DFT results

DFT (LDA) predicts that IrRu5 in P-6m2 has a unit cell volume (Z = 1) of 79.57 Å³.

DFT (PBEsol) gives MgIn2SnN4 in Pmm2 a conventional cell volume of 112.5 Å³ and a number of formula units Z of 1.

DFT (r2SCAN) predicts that Zr4TiNi in P4/mcc, #124 has a volume of the conventional unit cell (Z = 2) of 242.3 Å³.

HSEsol predicts that K2TiSe3 in Cmcm has a volume of the unit cell (24 atoms) of 703.2 Å³.

rev-vdW-DF2 gives Nb2Sn3S10 in C2/m, #12 a unit-cell volume (Z = 2) of 677.2 Å³.

r²SCAN+U gives huntite-type lanthanum iron borate a volume of the unit cell (hexagonal axes) of 618.6 Å³ and a number of formula units Z of 3.

MACE-MPA-0 (machine-learned potential) predicts that Ba2FeTaO6 in P4/mmm (remark: not the ground state) has a unit cell volume of 139.4 Å³ and a number of atoms in the cell of 10.

r²SCAN+U gives MnRuF6 in R-3 a conventional cell volume (hexagonal axes) of 317.8 Å³ and a number of formula units Z of 3.

DFT (PBE) predicts that BaPb2Zn3O6 in C2, #5 has a unit cell volume (Z = 2) of 399.4 Å³.

DFT (r2SCAN) predicts that Sr7Ag24BeF48 in P1, #1 has a conventional cell volume (80 atoms) of 1203 Å³.

r²SCAN+rVV10 gives Rh3Bi12Cl2 in Fddd, #70 a unit-cell volume of 3811 Å³, a number of formula units Z of 8 and a volume per atom of 28.02 Å³.

DFT (PBEsol) predicts that CdZnSe2 in Cm has a cell volume V of 403.3 Å³ and a number of atoms in the cell of 16.

DFT (PBEsol) gives Rb2TlInBr4 in P2/m a unit cell volume of 300.0 Å³, a number of formula units Z of 1 and a volume per atom of 37.50 Å³.

PET-MAD-S 1.6 (machine-learned potential) gives Na2AlI3 in Immm, #71 a unit cell volume (12 atoms) of 411.5 Å³.

r²SCAN+rVV10 predicts that Tl3Cd2PaSe6 in C2/m has a unit-cell volume of 657.4 Å³ and a number of formula units Z of 2.

HSE06+D3 predicts that β-indium monoselenide has a volume of the conventional unit cell (Z = 4) of 242.0 Å³ and a volume per atom of 30.25 Å³.

MACE-MPA-0 (machine-learned potential) gives GaAlBP3 in Imm2 a volume of the unit cell (12 atoms) of 209.9 Å³ and a volume per atom of 17.49 Å³.

PET-OMat-S (machine-learned potential) predicts that PdAu5Cu4 in Cmmm, #65 has a volume of the conventional unit cell of 304.4 Å³ and a number of atoms in the cell of 20.

DFT (r2SCAN) predicts that Hf2V2C3 in C2/m, #12 has a unit cell volume of 169.0 Å³ and a number of atoms in the cell of 14.

OFR2 predicts that Ag2Te in Cmcm has a unit-cell volume (12 atoms) of 306.2 Å³.

DFT (r2SCAN) gives Nb2Os3Co in R-3m, #166 a volume of the unit cell (hexagonal axes) of 270.4 Å³ and a number of formula units Z of 3.

DFT (r2SCAN) predicts that RbSc2Zr6Ta2O2N9 in P-3m1, #164 has a cell volume V of 265.8 Å³ and a number of formula units Z of 1.

DFT (LDA) gives ordered K2NaP0.5As0.5 in P-6m2, #187 a unit cell volume (8 atoms) of 229.2 Å³ and a volume per atom of 28.64 Å³.

HSEsol predicts that Sn2MoO6 in P42/mnm, #136 has a conventional cell volume of 208.4 Å³ and a number of atoms in the cell of 18.